Simulation summary

1. PrIr3B2 [P6/mmm]: PBEsol with the coupling to phonons Sommerfeld constant γ 10.25 mJ/(mol K²)
2. tetragonal pentamolybdenum trisilicide: PBEsol with the coupling to phonons Sommerfeld constant γ 15.21 mJ/(mol K²)
3. Sc₆O₅ [C2/m]: PBEsol with the coupling to phonons Sommerfeld constant γ 16.32 mJ/(mol K²)
4. Na₄B₅C₅ [Cm]: PBEsol with the coupling to phonons Sommerfeld constant γ 12.39 mJ/(mol K²)
5. Li₂Ag₇Ga₃ [I4/mmm]: PBEsol with the coupling to phonons Sommerfeld constant γ 11.50 mJ/(mol K²)